Computed values

Crystal	Space group	Theory	Remark	Magnetic moment [μB/formula unit]
chromium(II) oxide (CrO)	#166	HSE	-	0.00
Pt2PdNi4	R3m	r²SCAN+rVV10	another spin order may be lower	4.34
ReCd8Hg7Te8S8	#1	r²SCAN+rVV10	-	0.00
CaCu5-type lanthanum pentanickel	-	r²SCAN	-	1.8